According to DFT-HSE06, a randomly substituted solid solution of WTeSe in P63/mmc has an E_c(K) − E_VBM of 1.71 eV. According to DFT-HSE06, a randomly substituted solid solution of ZrTe1.5Se1.5 in P21/m has a conduction band edge near k = (0.5, 0, −0.4) relative to the VBM of 0.33 eV, a conduction band edge near k = (0.49, 0.31, −0.32) relative to the VBM of 0.38 eV, a band gap to the lowest conduction band at (0.5, 0.5, 0) on the Brillouin zone boundary of 0.50 eV, a band gap to the lowest conduction band at (0, 0, 0.5) on the Brillouin zone boundary of 0.66 eV and a conduction band edge near k = (0.11, 0, −0.3) relative to the VBM of 0.74 eV. According to DFT-HSE06, a random alloy of Bi1.867B0.133Te3 in R-3m (remark: The cell didn't keep the structure that is given, since its atoms moved up to 1.2 Å from their sites, so its values are those of a distorted form) has a conduction band edge near k = (0, 0.09, 0.27) relative to the VBM of 1.28 eV and a conduction band edge near k = (0.13, 0, 1.33) relative to the VBM of 1.36 eV. According to DFT-HSE06, a randomly substituted solid solution of Cd0.733Mg0.267CN2 in R-3m has a conduction band edge near k = (0.46, 0, 0.84) relative to the VBM of 4.01 eV. According to DFT-HSE06, a randomly substituted solid solution of SnSeTe (10% Te) in Pnma has a conduction band edge near k = (0, 0.43, 0.1) relative to the VBM of 1.29 eV and a conduction band edge near k = (0, 0.3, 0.24) relative to the VBM of 1.31 eV. At the DFT-HSE06 level, a randomly substituted solid solution of GaPAs (36.4% As) in F-43m shows a band gap from the valence band maximum to the conduction band edge at L of 2.19 eV and a conduction band edge near k = (0.35, 0.35, 0.35) relative to the VBM of 2.39 eV.